Calculated properties

With DFT-r2SCAN, we obtain for Sc4ZnSnO (scandium zinc tin oxide) [Cmcm, orthorhombic] a Drude plasma frequency of 1.33 eV, a square root of the mean-square Fermi velocity of 2.10 ×10⁵ m/s, a ρ_0 × λ of 63.0 ×10⁻¹⁶ Ω m², an ω_p,min of 1.27 eV, a maximum plasma energy ħω_p of 1.41 eV and a best-axis ρλ of 58.0 ×10⁻¹⁶ Ω m².
With DFT-r2SCAN, we obtain for ZrTi3N [Pm-3m] a Drude plasma frequency of 4.00 eV, a square root of the mean-square Fermi velocity of 3.29 ×10⁵ m/s and a ρ_0 × λ of 10.8 ×10⁻¹⁶ Ω m².
With DFT-r2SCAN, we obtain for Zr2Ni4AlSb (zirconium nickel aluminum antimonide) [P-3m1, trigonal] a Drude plasma frequency of 3.45 eV, a square root of the mean-square Fermi velocity of 3.56 ×10⁵ m/s, a ρ_0 × λ of 15.8 ×10⁻¹⁶ Ω m², an ω_p,min of 1.93 eV, a maximum plasma energy ħω_p of 4.00 eV and a best-axis ρλ of 12.4 ×10⁻¹⁶ Ω m².
With DFT-r2SCAN, we obtain for La2Co5Si4 [Fmmm] a Drude plasma frequency of 3.34 eV, a square root of the mean-square Fermi velocity of 3.68 ×10⁵ m/s, a ρ_0 × λ of 17.9 ×10⁻¹⁶ Ω m², an ω_p,min of 3.06 eV, a maximum plasma energy ħω_p of 3.55 eV and a best-axis ρλ of 15.9 ×10⁻¹⁶ Ω m².
Calculations on the Ir-Pd-Al compound IrPd3Al4 [P4/mmm, tetragonal] with DFT-r2SCAN yield a Drude plasma frequency of 6.34 eV, a square root of the mean-square Fermi velocity of 8.93 ×10⁵ m/s, a ρ_0 × λ of 11.2 ×10⁻¹⁶ Ω m², an ω_p,min of 6.22 eV, a maximum plasma energy ħω_p of 6.58 eV and a best-axis ρλ of 11.2 ×10⁻¹⁶ Ω m².
With DFT-r2SCAN, we obtain for ordered Ba0.5Sr0.5Mg5 [Pmmm, orthorhombic] a Drude plasma frequency of 4.33 eV, a square root of the mean-square Fermi velocity of 6.09 ×10⁵ m/s, a ρ_0 × λ of 17.5 ×10⁻¹⁶ Ω m², an ω_p,min of 3.96 eV, a maximum plasma energy ħω_p of 4.87 eV and a best-axis ρλ of 14.4 ×10⁻¹⁶ Ω m².
Calculations on the Y-Ag-Ga compound YAgGa5 [P4/mmm, tetragonal] with DFT-r2SCAN yield a Drude plasma frequency of 6.35 eV, a square root of the mean-square Fermi velocity of 9.17 ×10⁵ m/s, a ρ_0 × λ of 12.0 ×10⁻¹⁶ Ω m², an ω_p,min of 5.16 eV, a maximum plasma energy ħω_p of 6.87 eV and a best-axis ρλ of 10.5 ×10⁻¹⁶ Ω m².
With DFT-r2SCAN, we obtain for Ba2IrO3 (barium iridium oxide) [Immm, orthorhombic] a Drude plasma frequency of 3.05 eV, a square root of the mean-square Fermi velocity of 4.84 ×10⁵ m/s, a ρ_0 × λ of 25.8 ×10⁻¹⁶ Ω m², an ω_p,min of 0.18 eV, a maximum plasma energy ħω_p of 5.23 eV and a best-axis ρλ of 8.79 ×10⁻¹⁶ Ω m².
Calculations on Mo12AlGe3 [Pmmm] with DFT-r2SCAN yield a Drude plasma frequency of 5.14 eV, a square root of the mean-square Fermi velocity of 5.70 ×10⁵ m/s, a ρ_0 × λ of 10.9 ×10⁻¹⁶ Ω m², an ω_p,min of 4.93 eV, a maximum plasma energy ħω_p of 5.25 eV and a best-axis ρλ of 10.3 ×10⁻¹⁶ Ω m².
With r2SCAN+rVV10, we obtain for the Sr-Ni-Bi compound SrNi4Bi12 [Im-3, cubic] a Drude plasma frequency of 3.63 eV, a square root of the mean-square Fermi velocity of 4.86 ×10⁵ m/s and a ρ_0 × λ of 20.0 ×10⁻¹⁶ Ω m².
With DFT-r2SCAN, we obtain for Hf12TiN7 (hafnium titanium nitride) [R-3, rhombohedral] a Drude plasma frequency of 2.15 eV, a square root of the mean-square Fermi velocity of 2.20 ×10⁵ m/s, a ρ_0 × λ of 25.1 ×10⁻¹⁶ Ω m², an ω_p,min of 2.03 eV, a maximum plasma energy ħω_p of 2.39 eV and a best-axis ρλ of 20.5 ×10⁻¹⁶ Ω m².
With DFT-r2SCAN, we obtain for Hf5Sn3Se (hafnium tin selenide) [P6_3/mcm, hexagonal] a Drude plasma frequency of 2.48 eV, a square root of the mean-square Fermi velocity of 3.80 ×10⁵ m/s, a ρ_0 × λ of 33.7 ×10⁻¹⁶ Ω m², an ω_p,min of 2.11 eV, a maximum plasma energy ħω_p of 3.09 eV and a best-axis ρλ of 22.2 ×10⁻¹⁶ Ω m².
Calculations on the La-Co-Cu compound La6Co3Cu [P2_1/m, monoclinic] with DFT-r2SCAN yield a Drude plasma frequency of 1.50 eV, a square root of the mean-square Fermi velocity of 2.00 ×10⁵ m/s, a ρ_0 × λ of 48.2 ×10⁻¹⁶ Ω m², an ω_p,min of 1.10 eV, a maximum plasma energy ħω_p of 1.78 eV and a best-axis ρλ of 35.8 ×10⁻¹⁶ Ω m².
Calculations on the Ti-Cu-Zn compound TiCuZn11 [C2/m, monoclinic] with DFT-r2SCAN yield a Drude plasma frequency of 4.20 eV, a square root of the mean-square Fermi velocity of 6.53 ×10⁵ m/s, a ρ_0 × λ of 19.9 ×10⁻¹⁶ Ω m², an ω_p,min of 3.65 eV, a maximum plasma energy ħω_p of 4.98 eV and a best-axis ρλ of 15.1 ×10⁻¹⁶ Ω m².
Calculations on PdIrLa2As2O2 [P-4m2, tetragonal] with DFT-r2SCAN yield a Drude plasma frequency of 3.66 eV, a square root of the mean-square Fermi velocity of 4.48 ×10⁵ m/s, a ρ_0 × λ of 19.3 ×10⁻¹⁶ Ω m², an ω_p,min of 0.44 eV, a maximum plasma energy ħω_p of 4.47 eV and a best-axis ρλ of 12.9 ×10⁻¹⁶ Ω m².
Calculations on Au2GeTe [R-3m] with DFT-r2SCAN yield a Drude plasma frequency of 7.47 eV, a square root of the mean-square Fermi velocity of 10.1 ×10⁵ m/s, a ρ_0 × λ of 9.93 ×10⁻¹⁶ Ω m², an ω_p,min of 7.23 eV, a maximum plasma energy ħω_p of 7.59 eV and a best-axis ρλ of 9.72 ×10⁻¹⁶ Ω m².
With DFT-r2SCAN, we obtain for Y2Ru2Zn [Immm] a Drude plasma frequency of 4.53 eV, a square root of the mean-square Fermi velocity of 4.81 ×10⁵ m/s, a ρ_0 × λ of 12.4 ×10⁻¹⁶ Ω m², an ω_p,min of 3.48 eV, a maximum plasma energy ħω_p of 5.55 eV and a best-axis ρλ of 9.00 ×10⁻¹⁶ Ω m².
Calculations on the Pt-Au compound Pt2Au7 [P-62m, hexagonal] with DFT-r2SCAN yield a Drude plasma frequency of 6.42 eV, a square root of the mean-square Fermi velocity of 8.69 ×10⁵ m/s, a ρ_0 × λ of 10.7 ×10⁻¹⁶ Ω m², an ω_p,min of 6.03 eV, a maximum plasma energy ħω_p of 7.14 eV and a best-axis ρλ of 8.21 ×10⁻¹⁶ Ω m².
With DFT-r2SCAN, we obtain for the Rh-Ga-Al compound RhGaAl4 [I4_1/amd, tetragonal] a Drude plasma frequency of 5.54 eV, a square root of the mean-square Fermi velocity of 8.37 ×10⁵ m/s, a ρ_0 × λ of 14.5 ×10⁻¹⁶ Ω m², an ω_p,min of 5.44 eV, a maximum plasma energy ħω_p of 5.74 eV and a best-axis ρλ of 13.8 ×10⁻¹⁶ Ω m².
With DFT-r2SCAN, we obtain for Pd3Pb2As (palladium lead arsenide) [Cmc2_1, orthorhombic] a Drude plasma frequency of 3.51 eV, a square root of the mean-square Fermi velocity of 5.67 ×10⁵ m/s, a ρ_0 × λ of 24.4 ×10⁻¹⁶ Ω m², an ω_p,min of 3.29 eV, a maximum plasma energy ħω_p of 3.66 eV and a best-axis ρλ of 23.1 ×10⁻¹⁶ Ω m².
Calculations on the Li-Mg-Au compound Li2Mg6Au [P-3m1, trigonal] with DFT-r2SCAN yield a Drude plasma frequency of 6.32 eV, a square root of the mean-square Fermi velocity of 10.2 ×10⁵ m/s, a ρ_0 × λ of 12.9 ×10⁻¹⁶ Ω m², an ω_p,min of 5.94 eV, a maximum plasma energy ħω_p of 6.50 eV and a best-axis ρλ of 12.2 ×10⁻¹⁶ Ω m².
With DFT-r2SCAN, we obtain for the Sc-Pd-Ag compound Sc2Pd9Ag [P4/mmm, tetragonal] a Drude plasma frequency of 3.91 eV, a square root of the mean-square Fermi velocity of 3.30 ×10⁵ m/s, a ρ_0 × λ of 12.7 ×10⁻¹⁶ Ω m², an ω_p,min of 3.40 eV, a maximum plasma energy ħω_p of 4.14 eV and a best-axis ρλ of 12.0 ×10⁻¹⁶ Ω m².
With DFT-r2SCAN, we obtain for Pd8Pt2Te (palladium platinum telluride) [C2/m, monoclinic] a Drude plasma frequency of 3.21 eV, a square root of the mean-square Fermi velocity of 2.42 ×10⁵ m/s, a ρ_0 × λ of 13.6 ×10⁻¹⁶ Ω m², an ω_p,min of 2.96 eV, a maximum plasma energy ħω_p of 3.42 eV and a best-axis ρλ of 12.3 ×10⁻¹⁶ Ω m².
Calculations on the Sc-Cu compound ScCu3 [Pmmn, orthorhombic] with DFT-r2SCAN yield a Drude plasma frequency of 4.83 eV, a square root of the mean-square Fermi velocity of 5.45 ×10⁵ m/s, a ρ_0 × λ of 12.2 ×10⁻¹⁶ Ω m², an ω_p,min of 3.83 eV, a maximum plasma energy ħω_p of 5.40 eV and a best-axis ρλ of 9.63 ×10⁻¹⁶ Ω m².
Calculations on Fe5CuAl6 [Cmmm] with DFT-r2SCAN yield a Drude plasma frequency of 2.21 eV, a square root of the mean-square Fermi velocity of 2.89 ×10⁵ m/s, a ρ_0 × λ of 32.0 ×10⁻¹⁶ Ω m², an ω_p,min of 2.07 eV, a maximum plasma energy ħω_p of 2.36 eV and a best-axis ρλ of 25.9 ×10⁻¹⁶ Ω m².
Calculations on the Sc-Ag-Zn compound Sc6Ag5Zn [Immm, orthorhombic] with DFT-r2SCAN yield a Drude plasma frequency of 4.45 eV, a square root of the mean-square Fermi velocity of 4.70 ×10⁵ m/s, a ρ_0 × λ of 12.1 ×10⁻¹⁶ Ω m², an ω_p,min of 4.33 eV, a maximum plasma energy ħω_p of 4.52 eV and a best-axis ρλ of 11.9 ×10⁻¹⁶ Ω m².
Calculations on Sr2NiGe3 [Fmmm] with DFT-r2SCAN yield a Drude plasma frequency of 3.15 eV, a square root of the mean-square Fermi velocity of 4.65 ×10⁵ m/s, a ρ_0 × λ of 24.4 ×10⁻¹⁶ Ω m², an ω_p,min of 1.89 eV, a maximum plasma energy ħω_p of 3.80 eV and a best-axis ρλ of 17.5 ×10⁻¹⁶ Ω m².